Computed values

1. Cu<sub>4</sub>SiP<sub>10</sub> in R3m, no. 160: r2SCAN meta-GGA shortest P–P distance 2.16 Å, NN Cu–P separation 2.18 Å, NN Si–P separation 2.50 Å
2. K<sub>5</sub>Hg<sub>3</sub>F<sub>12</sub> in P-62m, no. 189: r2SCAN meta-GGA NN Hg–F separation 2.15 Å, NN K–F separation 2.57 Å
3. K<sub>2</sub>MnGeSe<sub>4</sub> in I-42m, no. 121: r2SCAN+rVV10 NN Ge–Se separation 2.38 Å, NN Mn–Se separation 2.58 Å, shortest K–K distance 3.31 Å
4. Ca<sub>2</sub>PoI<sub>2</sub> in P-3m1, no. 164: r2SCAN+rVV10 NN Ca–I separation 3.14 Å, NN Ca–Po separation 3.24 Å
5. CeCrS3 in Pnma: r2SCAN meta-GGA NN Cr–S separation 2.38 Å, NN Ce–S separation 2.94 Å
6. Ca2Pt6AsP in Pmmn: r2SCAN meta-GGA NN Pt–P separation 2.31 Å, NN Pt–As separation 2.44 Å, NN Ca–Pt separation 3.04 Å
7. SmCuIn in P-62m, no. 189: r2SCAN meta-GGA NN Cu–In separation 2.75 Å, NN Sm–Cu separation 3.03 Å
8. Zr<sub>2</sub>VMn<sub>3</sub> in P6<sub>3</sub>/mmc, no. 194: r2SCAN meta-GGA NN V–Mn separation 2.55 Å, NN Zr–Mn separation 2.93 Å
9. Na<sub>3</sub>Y<sub>2</sub>MnS<sub>6</sub> in C2/m, no. 12: r2SCAN meta-GGA NN Mn–S separation 2.41 Å, NN Y–S separation 2.70 Å, NN Na–S separation 2.82 Å
10. AuSb<sub>3</sub>S in P2<sub>1</sub>/m, no. 11: r2SCAN+rVV10 NN Sb–S separation 2.58 Å, NN Au–Sb separation 2.72 Å
11. MnTe<sub>3</sub> in P2<sub>1</sub>/c, no. 14: r2SCAN+rVV10 NN Mn–Te separation 2.72 Å
12. Hg<sub>7</sub>P<sub>4</sub>Br<sub>6</sub> in P2<sub>1</sub>/c, no. 14: r2SCAN+rVV10 shortest P–P distance 2.18 Å, NN Hg–P separation 2.42 Å, NN Hg–Br separation 2.57 Å